Simulation summary

Q: What does r2SCAN+rVV10 with HSE06 band edges give for the B3 BeTe(110)/tetragonal AlInAs2(112) [zincblende (110)] heterojunction (remark: not checked against measurements)?
A: The valence band offset ΔE_v (positive if lower in AlInAs2) is -0.25 eV and the conduction band offset ΔE_c (positive if lower in AlInAs2) is 0.74 eV.

Task: estimate the r2SCAN+rVV10 with HSE06 band edges result for the tetragonal Cu2HgSiTe4(110)/rhombohedral Sb2TeSe2(0001) heterojunction.
Answer: valence band offset ΔE_v (positive if lower in Sb2TeSe2) 0.33 eV

Q: What does r2SCAN+rVV10 with HSE06 band edges give for the rhombohedral Bi2Te2S(0001)/wurtzite-stannite Cu2HgSiS4(010) heterojunction?
A: The valence band offset ΔE_v (positive if lower in Cu2HgSiS4) is 0.51 eV.

Q: What does r2SCAN+rVV10 with HSE06 band edges give for the hexagonal MoS2(0001)/tetragonal Ca4As2O(001) heterojunction?
A: The valence band offset ΔE_v (positive if lower in Ca4As2O) is -0.79 eV and the conduction band offset ΔE_c (positive if lower in Ca4As2O) is -1.21 eV.

Task: estimate the r2SCAN+rVV10 with HSE06 band edges result for the monoclinic Al2O3(100)/antifluorite Na2O(110) heterojunction.
Answer: valence band offset ΔE_v (positive if lower in Na2O) 0.34 eV and conduction band offset ΔE_c (positive if lower in Na2O) 3.39 eV

Q: What does r2SCAN+rVV10 with HSE06 band edges give for the triclinic HfZrO4(001) [baddeleyite (001)]/orthorhombic ScAlN2(010) [wurtzite (10-10)] heterojunction?
A: The valence band offset ΔE_v (positive if lower in ScAlN2) is -2.02 eV and the conduction band offset ΔE_c (positive if lower in ScAlN2) is -0.860 eV.

Task: estimate the r2SCAN+rVV10 with HSE06 band edges result for the cubic ZnTe(110)/rhombohedral MnTiO3(10-14) heterojunction.
Answer: valence band offset ΔE_v (positive if lower in MnTiO3) 1.55 eV and conduction band offset ΔE_c (positive if lower in MnTiO3) 0.231 eV

Task: estimate the r2SCAN+rVV10 with HSE06 band edges result for the tetragonal ZnSnAs2(110)/cubic InAs(110) heterojunction (remark: not checked against measurements).
Answer: valence band offset ΔE_v (positive if lower in InAs) 0.06 eV and conduction band offset ΔE_c (positive if lower in InAs) 0.41 eV

Q: What does r2SCAN+rVV10 with HSE06 band edges give for the orthorhombic CaSnO3(010)/cubic InP(110) heterojunction?
A: The valence band offset ΔE_v (positive if lower in InP) is -2.27 eV and the conduction band offset ΔE_c (positive if lower in InP) is 0.554 eV.

Q: What does r2SCAN+rVV10 with HSE06 band edges give for the B1 MgO(100)/B1 CdO(100) heterojunction?
A: The valence band offset ΔE_v (positive if lower in CdO) is -0.633 eV and the conduction band offset ΔE_c (positive if lower in CdO) is 5.18 eV.

Q: What does r2SCAN+rVV10 with HSE06 band edges give for the rhombohedral RbDyO2(10-14)/CaFe2O4-type SrY2O4(101) heterojunction, fit 2 (remark: 4f levels left out)?
A: The valence band offset ΔE_v (positive if lower in SrY2O4) is 0.285 eV and the conduction band offset ΔE_c (positive if lower in SrY2O4) is 0.0209 eV.

Q: What does r2SCAN+rVV10 with HSE06 band edges give for the cubic Mg2Si(110)/pyrochlore-type La2Zr2O7(110) heterojunction?
A: The valence band offset ΔE_v (positive if lower in La2Zr2O7) is 3.59 eV and the conduction band offset ΔE_c (positive if lower in La2Zr2O7) is -1.42 eV.

Q: What does r2SCAN+rVV10 with HSE06 band edges give for the hexagonal MoS2(0001)/orthorhombic GdScO3(110) heterojunction (remark: 4f levels left out)?
A: The valence band offset ΔE_v (positive if lower in GdScO3) is 0.377 eV and the conduction band offset ΔE_c (positive if lower in GdScO3) is -4.46 eV.

Q: What does r2SCAN+rVV10 with HSE06 band edges give for the zinc-blende BN(110)/cubic Ge(111) heterojunction, fit 3?
A: The valence band offset ΔE_v (positive if lower in Ge) is -2.82 eV and the conduction band offset ΔE_c (positive if lower in Ge) is 2.30 eV.

Task: estimate the r2SCAN+rVV10 with HSE06 band edges result for Fd-3m C(100) on Fm-3m NaF(100).
Answer: valence band offset ΔE_v (positive if lower in NaF) 1.88 eV and conduction band offset ΔE_c (positive if lower in NaF) -1.65 eV

Q: What does r2SCAN+rVV10 with HSE06 band edges give for the tetragonal ZnSnP2(110)/tetragonal BAsO4(100) heterojunction?
A: The valence band offset ΔE_v (positive if lower in BAsO4) is 4.96 eV and the conduction band offset ΔE_c (positive if lower in BAsO4) is -0.0678 eV.